First-principles data

Within r2SCAN+rVV10, 2H-VSe₂ is found to have an energy above hull of 6 meV/atom, a cohesive energy of 4.30 eV/atom and a density of 5.64 g/cm³.
Within r2SCAN, a PtRe electrode on a-ZrO₂ (remark: a learned potential made the glass) is found to have a work function of the parted electrode of 4.807 eV and a unrelaxed work of separation of 2.010 J/m².